First-principles data

Crystal & Symmetry & Case & Functional & Remark & Result \\
\hline
CsCuMnBr$_6$ (cesium copper manganese bromide) & P1 & - & hybrid DFT (HSE06) & - & calculated band gap 1.28 eV \\
intermetallic TiCoNi & I4mm & at 7.5 GPa & PBEsol+DMFT & - & largest lasting moment of a d shell in the paramagnet 0.497 μB; largest instantaneous moment of a d shell 1.613 μB; mass enhancement of the quasiparticles 1.831 \\
fluorite-type ThO$_2$(110) with a Bi(0001) overlayer & - & - & r²SCAN+rVV10 & this method failed a lab check: a work of adhesion's change between two substrates & work of separation 0.39 J/m²; work of adhesion (at most twice the metal's surface energy) 0.39 J/m² \\
CaIn$_2$Se$_4$ (calcium indium selenide) & Cccm & - & r²SCAN+rVV10 & - & bulk over shear modulus 2.00; longitudinal sound speed 3.50 km/s; transverse sound speed 1.91 km/s; mean sound speed 2.14 km/s; Debye temperature 211 K; minimum lattice thermal conductivity 0.45 W/(m K) \\
Mg2TiFeRh4 & P4/mmm & - & DFT (r2SCAN) & - & states at the Fermi level 0.20 per eV per atom \\
AgInS$_2$(110) on top of CuGaSe$_2$(110) & - & - & hybrid DFT (HSE06) & not checked against measurements & valence offset (film less substrate) -0.70 eV; conduction offset (film less substrate) -0.62 eV \\
Gd2H2BrCl3 & P3m1 & - & r²SCAN+rVV10 & - & net moment 0.00 μB per atom \\
CuBSeS & Cc & (221) surface, ending in Se over CuB2SeS and, on the other side, ending in CuS over CuB2SeS & DFT (r2SCAN) & - & mean surface energy 0.40 J/m²; empty surface states below conduction bottom 0.76 eV; mean tensile surface stress averaged over directions 0.3 N/m \\
NdPd3S4 & Pm-3n & - & DFT (r2SCAN) & - & mean Bader basin volume (Nd) 17.7 Å³; mean Bader basin volume (Pd) 18.5 Å³; mean Bader basin volume (S) 19.9 Å³ \\
LiPd & P-6m2 & - & DFT (r2SCAN) & - & interband ε2 (3 eV) 9.4; interband ε2 (5 eV) 4.6 \\
BaCdB2O5 & C2 & on the lattice of BaMgB2O5 & DFT (r2SCAN) & - & lowest optical phonon at the zone centre (negative if imaginary) 34.30 cm⁻¹; mean electronic relative permittivity 3.062; long-wavelength refractive index (mean over directions) 1.750 \\
CuIrS$_4$ (copper iridium sulfide) & P2$_1$/c & - & DFT (r2SCAN) & metallic, and in good metals electrons carry most of the heat & bulk over shear modulus 1.82; longitudinal sound speed 5.61 km/s; transverse sound speed 3.16 km/s; mean sound speed 3.51 km/s; Debye temperature 417 K; minimum lattice thermal conductivity 1.1 W/(m K) \\
BaCa$_2$F$_7$ (barium calcium fluoride) & C2/m & - & hybrid DFT (HSE06) & - & calculated least direct gap 1.48 eV \\
C$_4$H$_8$Br$_2$CuN$_2$O$_4$ & C2/c & - & r²SCAN+rVV10 & - & energy above hull 340 meV/atom; cohesive energy 4.09 eV/atom; density 2.66 g/cm³ \\
kesterite Ag$_2$ZnSiSe$_4$ & - & temperature: 300, grain: 20 & Boltzmann equation in PET-MAD, on a structure that the potential relaxed and DFT didn't & - & share of the lattice thermal conductivity that is tunnelling between modes at 300 K by the Boltzmann equation in a learned potential 25.94 %; share of the heat-carrying phonons' scattering that is by four-phonon collisions at 300 K by the Boltzmann equation in a learned potential 30.2 %; free path beyond which half of the heat is carried at 300 K by the Boltzmann equation in a learned potential 4.0 nm; lattice thermal conductivity along a at 300 K by the Boltzmann equation in a learned potential 0.58 W/(m K); lattice thermal conductivity along b at 300 K by the Boltzmann equation in a learned potential 0.58 W/(m K); lattice thermal conductivity along c at 300 K by the Boltzmann equation in a learned potential 0.44 W/(m K) \\
CaGeN$_2$ & I-42d & - & DFT (r2SCAN) & - & net moment 0.00 μB per atom \\
Pr$_2$O$_2$(CN$_2$) & P-3m1 & - & DFT (r2SCAN) & 4f levels left out & calculated least direct gap 4.08 eV \\
Ta$_2$C contact to AlN(000-1) & - & - & r²SCAN with HSE06 band edges & this method failed its lab check & electron barrier 2.99 eV; hole barrier 2.62 eV \\
orthorhombic lanthanum indate & Pnma & - & DFT (r2SCAN) & - & mean linear thermal expansion (1000 K) 9.2 ppm/K; mean linear thermal expansion (1300 K) 9.3 ppm/K \\
BaIrGe$_2$ (barium iridium germanide) & Cmcm & - & DFT (r2SCAN) & - & unscreened plasma energy of free electrons 3.85 eV; least unscreened plasma energy over polarisations 2.20 eV; lowest plasmon 12.11 eV; plasmonic quality −ε1/ε2 at 633 nm 0.14; sunlight absorbed by an opaque piece 46 %; daylight through a 10 nm film 36 % \\
Ag$_3$F$_4$ (silver fluoride) & P6$_3$/m & - & DFT (r2SCAN) & - & rms displacement at 298 K (Ag, c) 0.147 Å; rms displacement at 298 K (Ag, perpendicular to c) 0.173 Å; rms displacement at 298 K (F, c) 0.195 Å; rms displacement at 298 K (F, perpendicular to c) 0.191 Å \\
ZrTi2V6Mn3 & Immm & - & DFT (r2SCAN) & - & bulk modulus 181 GPa \\
rutile germanium dioxide & P4$_2$/mnm & vacancy-mediated Sc diffusion on the Ge sublattice, -5 charge state & DFT (r2SCAN) & The guest and the vacancy have formal charges of one sign, so they may repel, and be kept together only by the definition & migration barrier (along [0 0 1]) 2.77 eV; top of the highest hop in which the guest moves 2.77 eV; upper bound on the migration barrier (within the (1 1 0) plane) 2.83 eV; upper bound on the migration barrier (in all three dimensions) 3.18 eV \\
Bi$_2$ScS$_4$Cl & C2/m & - & DFT-PBEsol & without LO-TO splitting & top optical phonon 304 cm⁻¹ \\
Ca$_3$Mn$_2$O$_6$ (calcium manganese oxide) & I4/mmm & - & r²SCAN+U & - & largest spin moment within a sphere 3.06 μB \\
corundum alumina & R-3c & Ge$_\text{i}$ diffusion, +4 charge state & hybrid DFT (HSE06) & - & migration barrier (in all three dimensions) 3.41 eV \\
a-Ge–Se–S (40 at.% Ge, 28 at.% Se and 32 at.% S) & - & - & r²SCAN+rVV10 & a learned potential made the glass; this method failed its lab check; its conductivities tend to be low & Allen-Feldman thermal conductivity (100 K) 0.170 W/(m K); Allen-Feldman thermal conductivity (150 K) 0.186 W/(m K); Allen-Feldman thermal conductivity (200 K) 0.194 W/(m K); Allen-Feldman thermal conductivity (250 K) 0.198 W/(m K); Allen-Feldman thermal conductivity (400 K) 0.203 W/(m K); Allen-Feldman thermal conductivity (500 K) 0.204 W/(m K) \\
Cd$_{0.625}$Zn$_{0.375}$Se/Cd$_{0.4375}$Mg$_{0.5625}$S$_{0.375}$Se$_{0.625}$ on a (001) InP substrate & - & - & HSE06 with spin–orbit coupling & - & electron barrier from the first layer into the second 0.455 eV; hole barrier from the first layer into the second 0.586 eV; calculated first layer's gap 1.62 eV; calculated second layer's gap 2.66 eV \\
Sr$_3$CaIr$_2$O$_9$ (strontium calcium iridium oxide) & P2$_1$/c & - & DFT (r2SCAN) & - & elastic constant (C46) -10.3 GPa \\
a-In–Ge–Te (15 at.% In, 23 at.% Ge and 62 at.% Te) & - & - & r²SCAN+rVV10 & a learned potential made the glass & electronic dielectric constant 14.8; static dielectric constant 28.5 \\
AgAlO2 & P42/mcm & - & DFT (r2SCAN) & - & density 4.83 g/cm³; energy above competing phases 290 meV/atom; cohesive energy 4.93 eV/atom \\
CaLaRu2Ge2 & P4mm & - & DFT (r2SCAN) & - & nearest neighbours (Ru–Ge) 2.50 Å; nearest neighbours (Ca–Ru) 3.02 Å; nearest neighbours (La–Ru) 3.05 Å \\